Simulation summary

With PET-OMat-S (machine-learned potential), we obtain for AlCu (space group R-3m) a cell volume V (hexagonal axes) of 81.68 Å³, a number of formula units Z of 3 and a volume per atom of 13.61 Å³.
With PET-OMat-S (machine-learned potential), we obtain for RuCu2Al (space group R-3m) a cell volume V (hexagonal axes, 24 atoms) of 308.6 Å³ and a volume per atom of 12.86 Å³.
Calculations on ordered ScSb₀.₂₅As₀.₇₅ (space group Pm-3m) with LDA yield a cell volume V (8 atoms) of 163.0 Å³.
Calculations on BaSrBiSbO6 (space group R3) with HSE06 yield a cell volume V (hexagonal axes, 30 atoms) of 456.2 Å³.
Calculations on Al₂IrO₆ (space group P4₂/mnm) with r²SCAN yield a cell volume V (Z = 2) of 170.5 Å³.
Calculations on SiSrZn (space group P6₃/mmc) with r²SCAN yield a cell volume V (Z = 2) of 143.0 Å³ and a volume per atom of 23.83 Å³.
Calculations on AsIn₄PSb₂ (space group Cm) with PET-OMAD-S (machine-learned potential) yield a cell volume V of 486.8 Å³ and a number of atoms in the cell of 16.
With optB88-vdW, we obtain for AgCa₂Co (space group P4/mmm) a cell volume V (4 atoms) of 86.84 Å³.
Calculations on Ba₂IrPd₃Sb₄ (space group P-4m2) with r²SCAN yield a cell volume V (10 atoms) of 243.0 Å³.
With PET-MAD-S 1.6 (machine-learned potential), we obtain for CaAlCl6 (space group Fm-3m) a cell volume V of 1023 Å³, a number of formula units Z of 4 and a volume per atom of 31.98 Å³.
With r²SCAN, we obtain for antimony sulfide iodide (SbSI) (space group P2₁2₁2₁) a cell volume V of 457.1 Å³ and a number of formula units Z of 4.
With r2SCAN+D4, we obtain for I₅LiNa₄ (space group Immm) a cell volume V of 639.6 Å³ and a number of formula units Z of 2.
With PBEsol, we obtain for MnRu₂Sc₂Sn (space group C2/m) a cell volume V (12 atoms) of 192.9 Å³ and a volume per atom of 16.08 Å³.
Calculations on Fe₂GaZr₂ (space group P4/mbm) with r²SCAN yield a cell volume V of 168.7 Å³ and a number of atoms in the cell of 10.
With r²SCAN, we obtain for As₂Cd₂CsNa (space group P-3m1) a cell volume V of 169.4 Å³ and a number of atoms in the cell of 6.
Calculations on PdNi3Si4 (space group Pm) with PET-OMat-S (machine-learned potential) yield a cell volume V (8 atoms) of 102.9 Å³.
With MACE-MPA-0 (machine-learned potential), we obtain for CrAl2B2 (space group Imm2) (remark: doubtful: it relaxed to a cell whose proportions differ from the given one's by over 8%) a cell volume V (Z = 2) of 113.2 Å³.
Calculations on Sr2HfZrO6 (space group P4/mmm) with PW91 yield a cell volume V of 144.2 Å³ and a number of formula units Z of 1.
With r2SCAN+rVV10, we obtain for HfPdPtZn (space group I-4m2) a cell volume V (Z = 2) of 125.3 Å³.
Calculations on AlGaO₃ (space group Pm-3m) with PBEsol yield a cell volume V (Z = 1) of 48.00 Å³ and a volume per atom of 9.600 Å³.
With SOGGA, we obtain for CHf₆ (space group P-31m) a cell volume V of 136.1 Å³ and a number of formula units Z of 1.
Calculations on Cl₈HfZr (space group P2) with rev-vdW-DF2 yield a cell volume V of 269.2 Å³ and a number of formula units Z of 1.
With HSE06+D3, we obtain for hafnium molybdate (HfMo₂O₈) (space group P-3m1) a cell volume V (Z = 1) of 179.5 Å³ and a volume per atom of 16.32 Å³.
Calculations on KYS2 (space group P-3m1) with LDA yield a cell volume V (4 atoms) of 98.23 Å³.